Calculated properties

BEEF-vdW run on intermetallic Fe2Ni5Pd5 (Pmmm), Pmmm site ordering, fraction of unlike pairs = 33% (remark: doubtful: it includes the strain energy of another functional's geometry) finished: energy relative to the Pmmm ordering with 67% unlike pairs = 0.494 meV/atom